Computed values

Ga2Pt4U3 [C2/m]
functional: r²SCAN
volume of the unit cell: 349.9 Å³
number of formula units Z: 2

Au2UGe2 [I4/mmm]
functional: PBEsol
remark: not the ground state
cell volume V (Z = 2): 191.1 Å³

MgMnAlH6 [P4/nmm]
functional: r²SCAN
unit cell volume (18 atoms): 120.6 Å³

Al5Ta [R-3c]
functional: PBEsol
unit cell volume (hexagonal axes, Z = 6): 574.6 Å³
volume per atom: 15.96 Å³

cobalt dioxide (CoO2) [Pnma]
functional: r²SCAN
conventional cell volume: 109.3 Å³
number of atoms in the cell: 12

GeHf3O8 [Immm]
functional: PBEsol
unit cell volume (24 atoms): 282.8 Å³

ScHfAs [Pmm2]
functional: SevenNet-0 (machine-learned potential)
conventional cell volume (6 atoms): 118.4 Å³

GdCoGa5 [P4/mmm]
functional: r²SCAN
cell volume: 119.7 Å³
number of atoms in the cell: 7

Tl5Au6Cs3 [Immm]
functional: r²SCAN
conventional cell volume: 857.6 Å³
number of formula units Z: 2

GaZnLa [P63/mmc]
functional: r²SCAN
unit cell volume (6 atoms): 140.9 Å³

TaMoRu3Rh3 [P-6m2]
functional: rev-vdW-DF2
unit cell volume (8 atoms): 113.9 Å³

CaMgAl [Imma]
functional: r2SCAN+rVV10
conventional cell volume (Z = 4): 288.6 Å³
volume per atom: 24.05 Å³

Cs12O3Te2 [R-3m]
functional: r2SCAN+rVV10
volume of the unit cell (hexagonal axes): 2567 Å³
number of atoms in the cell: 51

FeAsSe [P21/c]
functional: r2SCANh
unit cell volume (12 atoms): 186.0 Å³

PtOs7Re2 [P-6m2]
functional: r²SCAN
unit cell volume (Z = 1): 142.4 Å³
volume per atom: 14.24 Å³

SnAuAg4 [C2]
functional: rev-vdW-DF2
conventional cell volume (12 atoms): 218.3 Å³
volume per atom: 18.20 Å³

MgAs4 [P41212]
functional: r²SCAN
unit cell volume (Z = 4): 469.4 Å³

La2Bi4O9 [C2]
functional: r²SCAN
unit-cell volume (Z = 2): 506.1 Å³
volume per atom: 16.87 Å³

CrTaB2 [Amm2]
functional: r²SCAN
volume of the unit cell: 78.56 Å³
number of atoms in the cell: 8

Bi2Sr2O7 [Imma]
functional: r²SCAN
conventional cell volume: 667.5 Å³
number of formula units Z: 4
volume per atom: 15.17 Å³

Zr2B [R3m]
functional: HSE06
cell volume (hexagonal axes): 306.4 Å³
number of formula units Z: 6

Be2Ta3 [P4/mbm]
functional: r²SCAN
conventional cell volume (Z = 2): 140.7 Å³

Mg4SSe2Te [I-42m]
functional: MACE-MPA-0 (machine-learned potential)
unit cell volume: 443.4 Å³
number of formula units Z: 2

InAl4AsSbP3 [Cm]
functional: r²SCAN
unit-cell volume: 470.7 Å³
number of formula units Z: 2

NbTaHf [P3m1]
functional: r²SCAN
unit-cell volume (Z = 1): 58.12 Å³

Ti2HfO6 [P-3m1]
functional: PBEsol
unit cell volume (Z = 1): 86.19 Å³

Al2TeSe4 [I4/m]
functional: HSE06
cell volume V: 376.9 Å³
number of atoms in the cell: 14

ZrTe2Se [P21/m]
functional: rVV10
volume of the unit cell (8 atoms): 225.0 Å³
volume per atom: 28.13 Å³

Cu2Zr8InMg [I4/mmm]
functional: r²SCAN
cell volume V: 504.3 Å³
number of atoms in the cell: 24
volume per atom: 21.01 Å³

Pt8Ti [I4/mmm]
functional: PET-OMat-S (machine-learned potential)
cell volume V (18 atoms): 278.0 Å³

L12 NiFe3 [Pm-3m]
functional: MACE-MPA-0 (machine-learned potential)
unit cell volume: 46.33 Å³
number of atoms in the cell: 4

barium yttrium oxide (BaY2O4) [Fd-3m]
functional: BEEF-vdW
unit cell volume: 1012 Å³
number of atoms in the cell: 56